Simulation summary

* Tl2Cu2UTe4 (C2/m): r2SCAN+rVV10 E$_{hull}$ 7 meV/atom, cohesion energy 3.73 eV/atom, DOS at the Fermi level 0.26 per eV per atom, Sommerfeld constant without mass enhancement 5.58 mJ/(mol K²), D$_{calc}$ 8.15 g/cm3, E$_{form}$ (SOC) -0.472 eV/atom
* GdH$_7$Ni$_4$Rh (F-43m, #216): r2SCAN E$_{hull}$ 0.0 meV/atom, cohesion energy 3.72 eV/atom, DOS at the Fermi level 0.26 per eV per atom, Sommerfeld constant without mass enhancement 8.1 mJ/(mol K²), D$_{calc}$ 8.14 g/cm3
* ScNiP (Pnma): r2SCAN E$_{hull}$ 0.0 meV/atom, cohesion energy 5.30 eV/atom, DOS at the Fermi level 0.05 per eV per atom, Sommerfeld constant without mass enhancement 0.36 mJ/(mol K²), D$_{calc}$ 5.39 g/cm3
* InNb$_{14}$Ta (P4/mmm, #123): r2SCAN E$_{hull}$ 16 meV/atom, cohesion energy 6.29 eV/atom, DOS at the Fermi level 1.12 per eV per atom, Sommerfeld constant without mass enhancement 42.4 mJ/(mol K²), D$_{calc}$ 9.08 g/cm3, E$_{form}$ (SOC) -0.018 eV/atom
* AlB$_4$Mn$_3$ (Pmmm, #47): r2SCAN lattice vibrational entropy at 50 K 2.4 J/(mol K), lattice vibrational entropy at 100 K 18.4 J/(mol K), lattice vibrational entropy at 200 K 68.8 J/(mol K), lattice vibrational entropy at 298 K 117.6 J/(mol K), lattice vibrational entropy at 600 K 230.4 J/(mol K), lattice vibrational entropy at 1000 K 325.6 J/(mol K)
* Sr2Ag3Zn4Al (P-4m2): r2SCAN E$_{hull}$ 56 meV/atom, cohesion energy 2.39 eV/atom, DOS at the Fermi level 0.52 per eV per atom, Sommerfeld constant without mass enhancement 12.4 mJ/(mol K²), D$_{calc}$ 6.10 g/cm3
* Ca$_2$NiSn$_3$ (Cm, #8): r2SCAN E$_{hull}$ 82 meV/atom, cohesion energy 3.59 eV/atom, DOS at the Fermi level 0.58 per eV per atom, Sommerfeld constant without mass enhancement 8.28 mJ/(mol K²), D$_{calc}$ 5.61 g/cm3, E$_{form}$ (SOC) -0.491 eV/atom
* PaPt5 (F-43m): r2SCAN lattice vibrational entropy at 50 K 55.8 J/(mol K), lattice vibrational entropy at 100 K 126.0 J/(mol K), lattice vibrational entropy at 200 K 217.2 J/(mol K), lattice vibrational entropy at 298 K 274.2 J/(mol K), lattice vibrational entropy at 600 K 377.4 J/(mol K), lattice vibrational entropy at 1000 K 453.6 J/(mol K)
* FeH$_6$MgRb$_2$ (P-3m1, #164): r2SCAN lattice vibrational entropy at 50 K 29 J/(mol K), lattice vibrational entropy at 100 K 70 J/(mol K), lattice vibrational entropy at 200 K 130 J/(mol K), lattice vibrational entropy at 298 K 176 J/(mol K), lattice vibrational entropy at 600 K 287 J/(mol K), lattice vibrational entropy at 1000 K 393 J/(mol K)
* BaPdZnAs2 (I-4m2): PBEsol+DMFT γ 6.015 mJ/(mol K²)
* amorphous Ga-Sn-In-Zn-O (cation ratio Ga:Sn:In:Zn = 36:24:20:20): r2SCAN+rVV10 (remark: a learned potential made the glass) phonon contribution to the entropy at 300 K 2.50 k_B per atom, zero-point energy 66.1 meV/atom
* Cu$_{14}$GaSi (Amm2, #38): r2SCAN E$_{hull}$ 42 meV/atom, cohesion energy 3.89 eV/atom, DOS at the Fermi level 0.32 per eV per atom, Sommerfeld constant without mass enhancement 11.8 mJ/(mol K²), D$_{calc}$ 8.76 g/cm3
* Ag$_2$Au$_5$Pd$_5$ (C2/m, #12): r2SCAN E$_{hull}$ 10 meV/atom, cohesion energy 3.72 eV/atom, DOS at the Fermi level 0.39 per eV per atom, Sommerfeld constant without mass enhancement 11.2 mJ/(mol K²), D$_{calc}$ 14.68 g/cm3, E$_{form}$ (SOC) -0.112 eV/atom
* AlCuRhTi (F-43m, #216): r2SCAN E$_{hull}$ 37 meV/atom, cohesion energy 5.07 eV/atom, DOS at the Fermi level 0.75 per eV per atom, Sommerfeld constant without mass enhancement 7.04 mJ/(mol K²), D$_{calc}$ 7.25 g/cm3
* LaMg$_2$Ni (Cmcm, #63): r2SCAN Cv (T = 50 K) 34.4 J/(mol K), Cv (T = 100 K) 66.4 J/(mol K), Cv (T = 200 K) 88.4 J/(mol K), Cv (T = 298 K) 94.4 J/(mol K), Cv (T = 600 K) 98.4 J/(mol K), Cv (T = 1000 K) 99.2 J/(mol K)
* Bi$_2$NiPdSr (P2$_1$/m, #11): r2SCAN E$_{hull}$ 45 meV/atom, cohesion energy 3.51 eV/atom, DOS at the Fermi level 0.48 per eV per atom, Sommerfeld constant without mass enhancement 5.65 mJ/(mol K²), D$_{calc}$ 9.33 g/cm3, E$_{form}$ (SOC) -0.446 eV/atom
* Mn$_2$Ni$_3$ (C2/m, #12): PBEsol+DMFT γ 42.560 mJ/(mol K²)
* Al$_2$Au$_2$Bi (I4/mmm, #139): r2SCAN E$_{hull}$ 105 meV/atom, cohesion energy 3.48 eV/atom, DOS at the Fermi level 0.32 per eV per atom, Sommerfeld constant without mass enhancement 3.75 mJ/(mol K²), D$_{calc}$ 10.87 g/cm3, E$_{form}$ (SOC) -0.233 eV/atom
* Hf2TiVTe8 (C2/m): PBEsol+DMFT γ 62.08 mJ/(mol K²)
* CaCo$_5$ (P6/mmm, #191), strained +1.2% in shear between [11-20] and [1-100]: PBEsol+DMFT γ 118.56 mJ/(mol K²)
* AgAl$_2$PdTa$_2$ (C2/m, #12): PBEsol+DMFT γ 8.700 mJ/(mol K²)
* CaLiNSn (I4mm, #107): r2SCAN E$_{hull}$ 0.0 meV/atom, cohesion energy 3.60 eV/atom, DOS at the Fermi level 0.22 per eV per atom, Sommerfeld constant without mass enhancement 2.08 mJ/(mol K²), D$_{calc}$ 4.28 g/cm3, E$_{form}$ (SOC) -0.674 eV/atom
* Hf$_4$VZn$_3$ (P4/mmm, #123): r2SCAN E$_{hull}$ 0.0 meV/atom, cohesion energy 4.52 eV/atom, DOS at the Fermi level 0.30 per eV per atom, Sommerfeld constant without mass enhancement 5.76 mJ/(mol K²), D$_{calc}$ 11.11 g/cm3, E$_{form}$ (SOC) -0.205 eV/atom
* MoPt$_4$ (I4/m, #87): PBEsol+DMFT γ 10.250 mJ/(mol K²)
* delta-AuSn: PBEsol standard entropy at 298.15 K 97.54 J/(mol K); vs measured: standard entropy 23.45 cal/(mol K) (298 K)
* Co$_4$Ir$_3$Ru (Cm, #8): PBEsol+DMFT γ 45.912 mJ/(mol K²)
* Pb$_3$SSe$_2$ (P-3m1, #164): r2SCAN wavenumber of the lowest-lying optical phonon at the Brillouin zone centre (negative if imaginary) 32.92 1/cm, mean coefficient of linear thermal expansion at T = 300 K 24.51 10⁻⁶/K, in-plane (⊥ c) coefficient of linear thermal expansion at 300 K 25.19 10⁻⁶/K, c-axis coefficient of thermal expansion (CTE) at 300 K 23.15 10⁻⁶/K, average Grüneisen parameter at 300 K 2.772, heat capacity at constant pressure (300 K) 155.82 J/(mol K)
* P$_4$Sn$_3$ (C2/m, #12): r2SCAN E$_{hull}$ 88 meV/atom, cohesion energy 3.29 eV/atom, DOS at the Fermi level 0.27 per eV per atom, Sommerfeld constant without mass enhancement 4.48 mJ/(mol K²), D$_{calc}$ 4.95 g/cm3, E$_{form}$ (SOC) 0.046 eV/atom
* silicon(IV) oxide (SiO$_2$) (Ia-3, #206): a learned potential, harmonic, at constant volume, without any electrons' part, on a structure that the potential relaxed and DFT didn't lattice specific heat C$_v$ at 298 K (harmonic phonons, ML potential) 43.5 J/(mol K); vs measured: SiO2 (quartz, P3121): heat capacity 44.4 J/(mol K) (300 K, constant stress)
* BaH$_4$Pd (Cmcm, #63): r2SCAN E$_{hull}$ 44 meV/atom, cohesion energy 3.00 eV/atom, DOS at the Fermi level 0.25 per eV per atom, Sommerfeld constant without mass enhancement 3.54 mJ/(mol K²), D$_{calc}$ 5.56 g/cm3
* F$_6$FeMg$_2$ (P4$_2$/mnm, #136): r2SCAN+U, quasi-harmonic to first order, at constant pressure, with the electrons' part, if any heat capacity at constant pressure at 300 K (r2SCAN+U) 188.1 J/(mol K)
* Na$_2$Nb$_2$O$_7$Yb (Imm2, #44): r2SCAN E$_{hull}$ 77 meV/atom, cohesion energy 5.87 eV/atom, DOS at the Fermi level 0.45 per eV per atom, Sommerfeld constant without mass enhancement 12.6 mJ/(mol K²), D$_{calc}$ 5.46 g/cm3, E$_{form}$ (SOC) -2.798 eV/atom